{"formula": "ScPS4", "sg": "P-1", "xc": "r²SCAN+D4", "total spin moment per formula unit [μB]": 0.00}
{"formula": "GdNiAl", "sg": "P-62m, No. 189", "xc": "PBEsol+SOC", "magnetic moment [μB per formula unit]": 7.07}
{"formula": "Ru2GaGe", "sg": "P4/mmm, No. 123", "xc": "r2SCAN meta-GGA", "total magnetization [μB per formula unit]": 0.00}
{"formula": "K3FeSi2O7", "sg": "P63/mmc, No. 194", "xc": "r2SCAN meta-GGA", "remark": "another spin order may be lower", "total magnetic moment per formula unit [μB]": 5.00}